Within PBEsol+SOC, L10 IrTa is found to have a lowest optical phonon at the zone centre (negative if imaginary) of 125.4 cm⁻¹.
ZrZn7 (Fm-3m) was studied in HSEsol, where its lowest optical phonon at the zone centre (negative if imaginary) equals 28.85 cm⁻¹.
tetragonal Al2GaZr (I4/mmm, tetragonal) (external pressure of 10 GPa) was studied in rVV10, where its lowest optical phonon at the zone centre (negative if imaginary) equals 87.56 cm⁻¹.
Within MACE-MPA-0 (machine-learned potential), orthorhombic Ti2BiNaO6 (Imm2, orthorhombic) is found to have a lowest optical phonon at the zone centre (negative if imaginary) of -99.23 cm⁻¹.
tetragonal CdBeO2 (I-42d, tetragonal) (external pressure of 12 GPa) was studied in DFT (PBEsol), where its lowest optical phonon at the zone centre (negative if imaginary) equals 121.5 cm⁻¹, its mean electronic relative permittivity equals 4.678, its long-wavelength refractive index (mean over directions) equals 2.163 and its birefringence (extraordinary less ordinary index) equals 0.000.
Within vdW-DF-C09, CoPtO2 delafossite (+2.4% biaxial strain parallel to (0001)) is found to have a lowest optical phonon at the zone centre (negative if imaginary) of 153.4 cm⁻¹.
Within DFT (PBEsol), hexagonal BaSiTeO6 (P-6c2, hexagonal) is found to have a lowest optical phonon at the zone centre (negative if imaginary) of 59.69 cm⁻¹, a mean electronic relative permittivity of 3.479, a long-wavelength refractive index (mean over directions) of 1.865 and a birefringence (extraordinary less ordinary index) of -0.120.
monoclinic GaIrMo4Nb2 (Pm, monoclinic) was studied in DFT (PBEsol), where its lowest optical phonon at the zone centre (negative if imaginary) equals 91.05 cm⁻¹.
ilmenite-type NbLiO3 (R-3, rhombohedral) was studied in DFT (PBEsol), where its lowest optical phonon at the zone centre (negative if imaginary) equals 168.2 cm⁻¹.
trigonal Ag2RbFrTe2 (P-3m1, trigonal) (external pressure of 3 GPa) was studied in HISS, where its lowest optical phonon at the zone centre (negative if imaginary) equals 44.97 cm⁻¹.
Within BLYP, hexagonal AlAgZr (P-6m2, hexagonal) (under uniaxial strain of +1.5% in the [0001] direction, other dimensions fixed) is found to have a lowest optical phonon at the zone centre (negative if imaginary) of 94.54 cm⁻¹.
trigonal AgYTe2 (P-3m1, trigonal) was studied in DFT (PBEsol), where its lowest optical phonon at the zone centre (negative if imaginary) equals 59.99 cm⁻¹.
hexagonal AlAuZr (P63mc, hexagonal) was studied in HSE06 hybrid DFT, where its lowest optical phonon at the zone centre (negative if imaginary) equals 89.91 cm⁻¹.
Ag2InGaO4 (P-6m2) was studied in r2SCAN meta-GGA, where its lowest optical phonon at the zone centre (negative if imaginary) equals 15.94 cm⁻¹, its mean lattice thermal conductivity at 300 K equals 11.56 W/(m K), its lattice thermal conductivity across the c axis at 300 K equals 10.67 W/(m K) and its mean lattice thermal conductivity at 300 K with a single isotope of each element equals 11.63 W/(m K).
Within r2SCAN meta-GGA, monoclinic AlFrS2 (C2/c, monoclinic) (cell parameters taken from FrGaS2) is found to have a lowest optical phonon at the zone centre (negative if imaginary) of 29.38 cm⁻¹, a mean electronic relative permittivity of 3.325 and a long-wavelength refractive index (mean over directions) of 1.824.
tetragonal AgY2O2 (I4/mmm, tetragonal) was studied in MACE-MPA-0 (machine-learned potential), where its lowest optical phonon at the zone centre (negative if imaginary) equals 68.55 cm⁻¹.
tetragonal PtSr2H4 (I4/mmm, tetragonal) (-1% biaxial strain parallel to (001)) was studied in SevenNet-l3i5 (machine-learned potential), where its lowest optical phonon at the zone centre (negative if imaginary) equals 68.46 cm⁻¹.
tetragonal Rb4OBrI (I4mm, tetragonal) was studied in DFT (PBEsol), where its lowest optical phonon at the zone centre (negative if imaginary) equals 23.69 cm⁻¹.
monoclinic SnMg2S3O (Cm, monoclinic) was studied in r2SCAN+D3(BJ), where its lowest optical phonon at the zone centre (negative if imaginary) equals 83.11 cm⁻¹.
TaPt5 (Cmmm) was studied in HSE06 hybrid DFT, where its lowest optical phonon at the zone centre (negative if imaginary) equals 95.43 cm⁻¹.
Within r2SCAN+D3(BJ), Mo3S3Se2Te (P3m1) is found to have a lowest optical phonon at the zone centre (negative if imaginary) of 21.19 cm⁻¹.
hexagonal Hg2MgSe3 (P63mc, hexagonal) was studied in PET-MAD-S 1.6 (machine-learned potential), where its lowest optical phonon at the zone centre (negative if imaginary) equals 17.98 cm⁻¹, its mean lattice thermal conductivity at 300 K equals 0.981 W/(m K), its lattice thermal conductivity across the c axis at 300 K equals 1.120 W/(m K), its lattice thermal conductivity along the c axis at 300 K equals 0.703 W/(m K) and its mean lattice thermal conductivity at 300 K with a single isotope of each element equals 0.994 W/(m K).
monoclinic Al2Cs2As2S (C2/m, monoclinic) (external pressure of 4 GPa) was studied in HSE06 hybrid DFT, where its lowest optical phonon at the zone centre (negative if imaginary) equals 57.35 cm⁻¹.
Ga3BP4 (P-4m2) (+0.75% biaxial strain in the (001) plane) was studied in r2SCAN meta-GGA, where its lowest optical phonon at the zone centre (negative if imaginary) equals 95.89 cm⁻¹.
Within r2SCAN meta-GGA, rhombohedral LaSrPSe (R3m, rhombohedral) ((0001) in-plane biaxial strain of +1.6%, no out-of-plane cell relaxation) is found to have a lowest optical phonon at the zone centre (negative if imaginary) of 88.46 cm⁻¹, a mean electronic relative permittivity of 7.133 and a long-wavelength refractive index (mean over directions) of 2.671.
triclinic C17H22B10 (P-1, triclinic) (external pressure of 0.5 GPa) was studied in r2SCAN+D3(BJ), where its lowest optical phonon at the zone centre (negative if imaginary) equals 47.02 cm⁻¹.
cubic TaHfBa2O6 (Fm-3m, cubic) was studied in HSE06 hybrid DFT, where its lowest optical phonon at the zone centre (negative if imaginary) equals 110.5 cm⁻¹.
Within DFT (PBEsol), hexagonal NiPtCo4 (P6/mmm, hexagonal) (external pressure of 3 GPa) is found to have a lowest optical phonon at the zone centre (negative if imaginary) of 53.15 cm⁻¹.
Within HSE06 hybrid DFT, tetragonal RhZrHf4 (P4/mmm, tetragonal) is found to have a lowest optical phonon at the zone centre (negative if imaginary) of 51.29 cm⁻¹.
Within SevenNet-l3i5 (machine-learned potential), trigonal Mn6N (P-31m, trigonal) (+1.6% biaxial strain parallel to (0001)) is found to have a lowest optical phonon at the zone centre (negative if imaginary) of 91.47 cm⁻¹.
KMgSbCl6 (P312) was studied in DFT (PBEsol), where its lowest optical phonon at the zone centre (negative if imaginary) equals 32.15 cm⁻¹.
Within r2SCAN meta-GGA, rhombohedral Cd3Mg2Se5 (R-3m, rhombohedral) (applied [1-100]–[11-20] shear of +5.4%) is found to have a lowest optical phonon at the zone centre (negative if imaginary) of 36.06 cm⁻¹.